[r2SCAN+rVV10] Ba₈PtN₂ [C2/m, No. 12]: net spin moment = 0.03 μB per atom
[r²SCAN] TaNiIrAl [I4̄m2, No. 119]: net spin moment = 0.25 μB per atom
[r²SCAN] Sc6GaAl [P4/mmm]: net spin moment = 0.45 μB per atom
[r²SCAN] La₃Rh₃Si₂ [Pnma, No. 62]: net spin moment = 0.00 μB per atom
[r2SCAN+rVV10] C₂₈H₂₂CuN₄O₆ [P1̄, No. 2]: net spin moment = 0.02 μB per atom
[r2SCAN+U+rVV10] NaCoBr₃ [Ama2, No. 40]: net spin moment = 0.00 μB per atom
[r2SCAN+rVV10] KPuBr₅ [C2/c, No. 15]: net spin moment = 0.00 μB per atom
[r²SCAN] (110) CoCu₃Al₄ surface [P4/mmm, No. 123], d_slab = 10.3 Å: net spin moment = 0.08 μB per atom
[r²SCAN] Ti4Pd [I4/mmm]: net spin moment = 0.00 μB per atom
[r2SCAN+U] MgV2O4 [I41/a]: net spin moment = 0.00 μB per atom
[r²SCAN] Ba3ZnNb2O9 [P-3m1]: net spin moment = 0.00 μB per atom
[r²SCAN] SrGePN₃ [P2₁2₁2₁, No. 19]: net spin moment = 0.00 μB per atom
[r²SCAN] YCr₂B₆ [Immm, No. 71]: net spin moment = 0.00 μB per atom
[r2SCAN+rVV10] CrPS₄ [C2/m, No. 12]: net spin moment = 0.00 μB per atom
[r²SCAN] Gd₂Zn₂SbAsO₂ [P4mm, No. 99]: net spin moment = 0.00 μB per atom
[r²SCAN] Gd₄Zr₃O₁₂ [P1̄, No. 2]: net spin moment = 0.00 μB per atom
[r2SCAN+rVV10] Bi₂WTe₅ [C2, No. 5]: net spin moment = 0.00 μB per atom
[r²SCAN] LaV2Ge2 [I4/mmm]: net spin moment = 0.00 μB per atom
[HSE] Co₂ZnPb [Immm, No. 71] (remark: doubtful: this method may have relaxed the cell to another structure than the given one): net spin moment = 0.98 μB per atom
[r2SCAN+rVV10] CsCuAuBr₆ [P1, No. 1]: net spin moment = 0.11 μB per atom
[AM05] NbCu₇ [Fm3̄m, No. 225]: net spin moment = 0.20 μB per atom
[r²SCAN] Ti2Fe5GaB2 [P4/mbm]: net spin moment = 0.52 μB per atom
[GGA-PBEsol] EuHg3 [P63/mmc], (0001) surface, 5.0 Å film (remark: not the ground state; doubtful): net spin moment = 1.84 μB per atom
[GGA-PBEsol] MnIr₂Ga [P4/mmm, No. 123]: net spin moment = 1.00 μB per atom
[r2SCAN0] corundum-type V₂O₃ (remark: in its own antiferromagnetic order): net spin moment = 0.00 μB per atom
[r²SCAN] Ruddlesden-Popper K₃Cu₂F₇: net spin moment = 0.00 μB per atom
[r²SCAN] FeCo₆Zn [P6̄m2, No. 187]: net spin moment = 1.65 μB per atom
[r2SCAN+U] TiV₃O₈ [Cc, No. 9]: net spin moment = 0.25 μB per atom
[r²SCAN] Fe₄NiGa₂ [R3̄m, No. 166]: net spin moment = 0.00 μB per atom
[r²SCAN] Sc₂GaN₃ [P3m1, No. 156] (remark: the magnetic order is undecided): net spin moment = 0.01 μB per atom
[PBEsol+SOC] V₃Se₂Te₄ [P3m1, No. 156]: net spin moment = 0.29 μB per atom
[AM05] NbMn₂Ga [Fm3̄m, No. 225], FM state: net spin moment = 0.50 μB per atom